Calculated properties

- MnFe₂ in C2/m, No. 12: PET-OMat-S (machine-learned potential) unit-cell volume 67.12 Å³, number of formula units Z 2, volume per atom 11.19 Å³
- NaGaTe₂ in P4̄m2, No. 115: r2SCAN meta-GGA volume of the conventional unit cell (4 atoms) 136.5 Å³
- SrCaAu₂P₂ in Imm2, No. 44: SOGGA unit-cell volume 507.3 Å³, number of formula units Z 4
- In₃AlP₄ in P4̄3m, No. 215: B3LYP volume of the conventional unit cell 201.2 Å³, number of formula units Z 1
- α-SnO in P4/nmm, No. 129: rVV10 volume of the conventional unit cell (4 atoms) 74.85 Å³
- NaAgS in F4̄3m, No. 216: r2SCAN meta-GGA unit cell volume (12 atoms) 246.0 Å³, volume per atom 20.50 Å³
- IrCoNiSi₆ in Imm2, No. 44: DFT (PBEsol) unit cell volume 243.3 Å³, number of formula units Z 2, volume per atom 13.51 Å³
- Cu2InGaO4 in Pnnm: DFT-LDA conventional cell volume (16 atoms) 190.4 Å³, volume per atom 11.90 Å³
- Rb2TlFeF6 in Fm-3m: r2SCAN+U cell volume (40 atoms) 750.4 Å³
- BaLaAu₂Zn₂ in P3̄m1, No. 164: optB88-vdW cell volume V 154.6 Å³, number of atoms in the cell 6
- Al₄P₂AsSb in I4̄, No. 82: GFN1-xTB (tight binding) cell volume V (16 atoms) 353.7 Å³
- periclase (MgO): PET-OMAD-S (machine-learned potential) volume of the unit cell 75.07 Å³, number of atoms in the cell 8